Within r²SCAN, Au2PtIrLa4 (space group P2/m) is found to have a unscreened plasma energy of free electrons of 3.85 eV, a least unscreened plasma energy over polarisations of 3.62 eV, a lowest plasmon of 2.42 eV, a width of clear window above plasmon of 0.00 eV, a plasmonic quality −ε1/ε2 at 633 nm of 1.2 and a sunlight absorbed by an opaque piece of 41 %. Within r²SCAN, NbZr2Mg3N6 (space group C2/m) is found to have a unscreened plasma energy of free electrons of 3.13 eV, a least unscreened plasma energy over polarisations of 2.31 eV, a lowest plasmon of 1.36 eV, a width of clear window above plasmon of 1.24 eV, a sunlight absorbed by an opaque piece of 69 % and a daylight through a 10 nm film of 83 %. InMgBa2 (space group Fm-3m) was studied in r²SCAN, where its unscreened plasma energy of free electrons equals 3.67 eV, its lowest plasmon equals 9.04 eV, its plasmonic quality −ε1/ε2 at 633 nm equals 0.37, its sunlight absorbed by an opaque piece equals 41 %, its daylight through a 10 nm film equals 31 % and its mean interband ε2 from 800 to 2500 nm equals 26. Al9Ru5Y2 (space group I4/mmm) was studied in r²SCAN, where its unscreened plasma energy of free electrons equals 2.12 eV, its least unscreened plasma energy over polarisations equals 2.03 eV, its lowest plasmon equals 18.05 eV, its sunlight absorbed by an opaque piece equals 51 %, its daylight through a 10 nm film equals 25 % and its width of hyperbolic range equals 0.00 eV. Within r²SCAN, AuPt2Ba3 (space group Cmmm) is found to have a unscreened plasma energy of free electrons of 3.87 eV, a least unscreened plasma energy over polarisations of 3.45 eV, a lowest plasmon of 9.01 eV, a sunlight absorbed by an opaque piece of 56 %, a daylight through a 10 nm film of 27 % and a width of hyperbolic range of 0.00 eV. Sc5CS4 (space group I4/m) was studied in r²SCAN, where its unscreened plasma energy of free electrons equals 4.57 eV, its least unscreened plasma energy over polarisations equals 4.28 eV, its lowest plasmon equals 12.14 eV, its sunlight absorbed by an opaque piece equals 53 %, its daylight through a 10 nm film equals 75 % and its width of hyperbolic range equals 0.00 eV. Within r²SCAN, ZrSi2-type HfGe2 is found to have a unscreened plasma energy of free electrons of 3.88 eV, a least unscreened plasma energy over polarisations of 2.45 eV, a lowest plasmon of 18.52 eV, a sunlight absorbed by an opaque piece of 42 %, a daylight through a 10 nm film of 18 % and a width of hyperbolic range of 0.00 eV. Cu3Ca2Si2 (space group C2/m) was studied in r²SCAN, where its unscreened plasma energy of free electrons equals 4.06 eV, its least unscreened plasma energy over polarisations equals 3.05 eV, its lowest plasmon equals 14.00 eV, its plasmonic quality −ε1/ε2 at 633 nm equals 0.26, its sunlight absorbed by an opaque piece equals 46 % and its daylight through a 10 nm film equals 34 %. AlNiP (space group F-43m) was studied in r²SCAN, where its unscreened plasma energy of free electrons equals 2.69 eV, its lowest plasmon equals 19.75 eV, its sunlight absorbed by an opaque piece equals 59 %, its daylight through a 10 nm film equals 32 % and its mean interband ε2 from 800 to 2500 nm equals 7.9. Within r²SCAN, SnRhNiMn (space group I-4m2) is found to have a unscreened plasma energy of free electrons of 6.05 eV, a least unscreened plasma energy over polarisations of 5.17 eV, a lowest plasmon of 14.57 eV, a sunlight absorbed by an opaque piece of 44 %, a daylight through a 10 nm film of 31 % and a width of hyperbolic range of 0.00 eV. Y4S3 (space group C2/m) was studied in r²SCAN, where its unscreened plasma energy of free electrons equals 2.94 eV, its least unscreened plasma energy over polarisations equals 2.52 eV, its lowest plasmon equals 13.27 eV, its plasmonic quality −ε1/ε2 at 633 nm equals 0.58, its sunlight absorbed by an opaque piece equals 41 % and its daylight through a 10 nm film equals 39 %. Ni2CuTe3 (space group P2_1/m) was studied in r2SCAN+rVV10, where its unscreened plasma energy of free electrons equals 3.24 eV, its least unscreened plasma energy over polarisations equals 1.89 eV, its lowest plasmon equals 17.18 eV, its plasmonic quality −ε1/ε2 at 633 nm equals 0.49, its sunlight absorbed by an opaque piece equals 45 % and its daylight through a 10 nm film equals 45 %.